Calculated properties

DFT (PBEsol) run on CaPtGe in P-6m2 finished: volumetric mass density = 8.39 g/cc, density of states at the Fermi level = 0.47 per eV per atom
MACE-MPA-0+D3(BJ) (machine-learned potential) run on GeP in C2/m, sheet, 2 layers finished: cleaving energy = 0.58 J m-2
DFT (PBEsol) run on AlBNAs in P1, V(Al)^×, 36-atom host supercell, chemical potentials taken from the elemental phases finished: ΔEf = -0.41 eV
r2SCAN+rVV10 run on HfPtSn in F-43m finished: magnetic moment per atom = 0.00 μ_B/atom